DFT results

| Crystal | Symmetry | Method | Result |
|---|---|---|---|
| TaNbIr6 | P4/mmm | r2SCAN | average net Bader charge per Ta atom 1.79 e; average net Bader charge per Nb atom 1.68 e; average net Bader charge per Ir atom -0.58 e |
| Tl3ZrF7 | R3m | r2SCAN | average net Bader charge per Tl atom 0.88 e; average net Bader charge per Zr atom 2.87 e; average net Bader charge per F atom -0.79 e |
| Ca-In compound CaIn6 | P4/nbm | r2SCAN | average net Bader charge per Ca atom 1.39 e; average net Bader charge per In atom -0.23 e |
| NiRhO2 | R-3m | r²SCAN+U | average net Bader charge per Ni atom 1.38 e; average net Bader charge per Rh atom 0.68 e; average net Bader charge per O atom -1.03 e |
| Zr-Ni-Cu compound Zr2NiCu | Pm | r2SCAN | average net Bader charge per Zr atom 1.40 e; average net Bader charge per Ni atom -1.46 e; average net Bader charge per Cu atom -1.34 e |
| Na3In(PO4)2 | C2/m | r2SCAN | average net Bader charge per Na atom 0.89 e; average net Bader charge per In atom 2.09 e; average net Bader charge per P atom 3.86 e; average net Bader charge per O atom -1.56 e |
| La-Y-Pt-Zn compound LaYPtZn | Amm2 | r2SCAN | average net Bader charge per La atom 1.31 e; average net Bader charge per Y atom 1.62 e; average net Bader charge per Pt atom -1.99 e; average net Bader charge per Zn atom -0.94 e |
| C3H5AgOS2 | P2_1/c | r²SCAN+rVV10 | average net Bader charge per Ag atom 0.45 e; average net Bader charge per H atom 0.04 e; average net Bader charge per C atom 0.19 e; average net Bader charge per O atom -1.13 e; average net Bader charge per S atom -0.04 e |
| Cu5AgAu4 | Pmmm | r2SCAN | average net Bader charge per Cu atom 0.31 e; average net Bader charge per Ag atom -0.05 e; average net Bader charge per Au atom -0.38 e |
| Sr-Pd-In compound Sr2Pd3In | P6_3/mmc | r2SCAN | average net Bader charge per Sr atom 1.29 e; average net Bader charge per Pd atom -0.87 e; average net Bader charge per In atom 0.05 e |
| LaCu3Cr4O12 (lanthanum copper chromium oxide) | Im-3 | r²SCAN+U | average net Bader charge per La atom 2.13 e; average net Bader charge per Cu atom 1.26 e; average net Bader charge per Cr atom 1.93 e; average net Bader charge per O atom -1.14 e |
| PS2SiY4 | P2/m | r2SCAN | average net Bader charge per Y atom 1.79 e; average net Bader charge per Si atom -2.09 e; average net Bader charge per P atom -1.97 e; average net Bader charge per S atom -1.55 e |
| YRh2Au | P4/mmm | r2SCAN | average net Bader charge per Y atom 1.71 e; average net Bader charge per Rh atom -0.49 e; average net Bader charge per Au atom -0.73 e |
| Sc-Pt-Cu-In compound Sc3Pt2CuIn3 | P-62m | r2SCAN | average net Bader charge per Sc atom 1.61 e; average net Bader charge per Pt atom -1.86 e; average net Bader charge per Cu atom -0.75 e; average net Bader charge per In atom -0.12 e |
| Cu3Co3S8 (copper cobalt sulfide) | R-3m | r2SCAN | average net Bader charge per Cu atom 0.65 e; average net Bader charge per Co atom 0.81 e; average net Bader charge per S atom -0.55 e |
| Cs2Pt3USe6 (cesium platinum uranium selenide) | Fmmm | r²SCAN+rVV10 | average net Bader charge per Cs atom 0.81 e; average net Bader charge per Pt atom -0.07 e; average net Bader charge per U atom 1.96 e; average net Bader charge per Se atom -0.56 e |
| ZrNi2B2 | I4/mmm | r2SCAN | average net Bader charge per Zr atom 1.82 e; average net Bader charge per Ni atom -0.21 e; average net Bader charge per B atom -0.70 e |
| Y-Mg-Au-Zn compound YMg2Au4Zn | R-3m | r2SCAN | average net Bader charge per Y atom 1.84 e; average net Bader charge per Mg atom 1.60 e; average net Bader charge per Au atom -1.38 e; average net Bader charge per Zn atom 0.48 e |
| NbWMo | Fmm2 | r2SCAN | average net Bader charge per Nb atom 0.44 e; average net Bader charge per W atom -0.30 e; average net Bader charge per Mo atom -0.14 e |
| Zr-Mn-Au compound ZrMnAu6 | C2/m | r2SCAN | average net Bader charge per Zr atom 1.88 e; average net Bader charge per Mn atom 1.07 e; average net Bader charge per Au atom -0.49 e |
| LaSSe2 | Cmcm | r²SCAN+rVV10 | average net Bader charge per La atom 1.83 e; average net Bader charge per Se atom -0.28 e; average net Bader charge per S atom -1.27 e |
| RbEuS2 (rubidium europium sulfide) | R-3m | r²SCAN+rVV10 | average net Bader charge per Rb atom 0.80 e; average net Bader charge per Eu atom 1.77 e; average net Bader charge per S atom -1.28 e |
| Ir2TaSi (iridium tantalum silicide) | Cmcm | r2SCAN | average net Bader charge per Ir atom -1.36 e; average net Bader charge per Ta atom 1.65 e; average net Bader charge per Si atom 1.07 e |
| Ni-Pt-Au compound Ni2PtAu | Pmmm | r2SCAN | average net Bader charge per Ni atom 0.39 e; average net Bader charge per Pt atom -0.45 e; average net Bader charge per Au atom -0.33 e |
| Y-Pd-Sn compound YPdSn | Pnma | r2SCAN | average net Bader charge per Y atom 1.71 e; average net Bader charge per Pd atom -1.24 e; average net Bader charge per Sn atom -0.47 e |
| V-Fe-Rh compound V2FeRh | Pmma | r2SCAN | average net Bader charge per V atom 0.95 e; average net Bader charge per Fe atom -0.73 e; average net Bader charge per Rh atom -1.17 e |
| Na2AgCuCl5 (sodium silver copper chloride) | Cmc2_1 | r²SCAN+U | average net Bader charge per Na atom 0.90 e; average net Bader charge per Ag atom 0.72 e; average net Bader charge per Cu atom 0.84 e; average net Bader charge per Cl atom -0.67 e |
| ScGaAl | Pnma | r2SCAN | average net Bader charge per Sc atom 1.44 e; average net Bader charge per Ga atom -2.24 e; average net Bader charge per Al atom 0.80 e |
| YAsSe | I4/mmm | r2SCAN | average net Bader charge per Y atom 1.89 e; average net Bader charge per As atom -0.60 e; average net Bader charge per Se atom -1.29 e |
| Pd13Te3 (palladium telluride) | Fd-3m | r2SCAN | average net Bader charge per Pd atom -0.11 e; average net Bader charge per Te atom 0.46 e |
| Ba4CaIr3O12 | C2/m | r2SCAN | average net Bader charge per Ba atom 1.63 e; average net Bader charge per Ca atom 1.56 e; average net Bader charge per Ir atom 1.82 e; average net Bader charge per O atom -1.13 e |
| K2PuOs3O12 (potassium plutonium osmium oxide) | C2 | r2SCAN | average net Bader charge per K atom 0.92 e; average net Bader charge per Pu atom 2.56 e; average net Bader charge per Os atom 2.57 e; average net Bader charge per O atom -1.01 e |